Computed values

orthorhombic ScPt3In2 (space group Cmmm); r2SCAN; average Sc Bader charge 1.69 e; average Pt Bader charge -1.08 e; average In Bader charge 0.77 e
monoclinic Ba3SiO3(PO4)(OH) (space group C2); r2SCAN; average Ba Bader charge 1.65 e; average H Bader charge 0.59 e; average Si Bader charge 3.29 e; average P Bader charge 3.85 e; average O Bader charge -1.58 e
CdP3 (space group Pmmn); r2SCAN; average Cd Bader charge 0.66 e; average P Bader charge -0.22 e
monoclinic Na3Ni(AsO4)(CO3) (space group P2_1/m); r2SCAN+U; average Na Bader charge 0.89 e; average Ni Bader charge 1.38 e; average C Bader charge 2.34 e; average As Bader charge 2.80 e; average O Bader charge -1.31 e
Mg5In8Sn (space group I-4); r2SCAN; average Mg Bader charge 1.41 e; average In Bader charge -0.87 e; average Sn Bader charge -0.05 e
hexagonal Sc4InGeN2 (space group P-6m2); r2SCAN; average Sc Bader charge 1.61 e; average In Bader charge -1.15 e; average Ge Bader charge -1.28 e; average N Bader charge -2.01 e
orthorhombic NaGe3As3 (space group Pmc2_1); r2SCAN+rVV10; average Na Bader charge 0.84 e; average Ge Bader charge 0.30 e; average As Bader charge -0.58 e
CrRu4Ga3 (space group I4/mmm); r2SCAN; average Cr Bader charge 0.95 e; average Ru Bader charge -0.60 e; average Ga Bader charge 0.49 e
orthorhombic V4GaC2 (space group Cmcm); r2SCAN; average V Bader charge 1.16 e; average Ga Bader charge -1.02 e; average C Bader charge -1.81 e
rhombohedral Sr2LuSbO6 (space group R-3); r2SCAN; average Sr Bader charge 1.63 e; average Lu Bader charge 2.19 e; average Sb Bader charge 3.07 e; average O Bader charge -1.42 e
orthorhombic Rb2Pt(CN)4 (space group Imma); r2SCAN; average Rb Bader charge 0.90 e; average Pt Bader charge 0.63 e; average C Bader charge 0.85 e; average N Bader charge -1.46 e
tetragonal Co3NiGa4 (space group P4/mmm); r2SCAN; average Co Bader charge -0.32 e; average Ni Bader charge -0.35 e; average Ga Bader charge 0.33 e
cubic V6PdAl (space group Pm-3); r2SCAN; average V Bader charge 0.37 e; average Pd Bader charge -1.84 e; average Al Bader charge -0.39 e
K4(O2)Br3 (space group C2/c); r2SCAN+rVV10; average K Bader charge 0.85 e; average O Bader charge -0.45 e; average Br Bader charge -0.83 e
monoclinic YGeS3 (space group P2_1/c); r2SCAN; average Y Bader charge 2.07 e; average Ge Bader charge 1.05 e; average S Bader charge -1.04 e
RbPbMoF6 (space group Imma); r2SCAN+U; average Rb Bader charge 0.93 e; average Pb Bader charge 1.62 e; average Mo Bader charge 2.15 e; average F Bader charge -0.78 e